Q: What does r2SCAN give for Ca1 H4 Th1 (#123)?
A: The bare intraband plasma frequency ħω_p is 3.73 eV, the minimum principal-axis bare plasma energy ħω_p,min is 3.19 eV, the lowest bulk plasmon energy is 2.03 eV, the energy width of the transparent range above the plasmon is 0.00 eV, the Q_LSP (−ε′/ε″) at 633 nm is 0.19 and the solar absorptance of an opaque sample is 51 %.